DFT results

MgZrNiCu (#216) / r2SCAN / formation energy per atom: -0.22 eV per atom
ordered NbSe$_{0.75}$S$_{1.25}$ (#156) / r2SCAN (remark: doubtful: it includes the strain energy of another functional's geometry) / formation energy per atom: -1.10 eV per atom
La$_2$Zn$_2$AsSbO$_2$ (#99) / HSE06 / formation energy per atom: -1.94 eV per atom
Al$_3$B$_3$As$_4$Sb$_2$ (#156) / SCAN (remark: doubtful: it includes the strain energy of another functional's geometry) / formation energy per atom: 0.07 eV per atom
NiCu$_6$Zn (#123) / HSE06 (remark: doubtful: it includes the strain energy of another functional's geometry) / formation energy per atom: -0.01 eV per atom
Nb$_2$PtS$_4$Se$_2$ (#156) / SCAN (remark: doubtful: it includes the strain energy of another functional's geometry) / formation energy per atom: -0.91 eV per atom
ordered MoS$_{0.5}$Se$_{0.5}$Te (#156) / r2SCAN (remark: doubtful: it includes the strain energy of another functional's geometry) / formation energy per atom: -0.52 eV per atom
ordered YIn$_{0.5}$Ga$_{0.5}$ (#123) / PBEsol / formation energy per atom: -0.59 eV per atom
Y$_2$MgS$_3$ (#164) / r2SCAN / formation energy per atom: -2.03 eV per atom
Sr$_2$SiO$_4$ (strontium orthosilicate) (#15) / r2SCAN / formation energy per atom: -3.24 eV per atom; vs measured: Sr2SiO4 (phase not stated): formation enthalpy -2304.5 kJ/mol (298 K)
Li$_3$Mg$_2$F$_7$ (#36) / r2SCAN / formation energy per atom: -3.47 eV per atom
HgTeCl (#2) / mBEEF (remark: doubtful: it includes the strain energy of another functional's geometry) / formation energy per atom: -0.49 eV per atom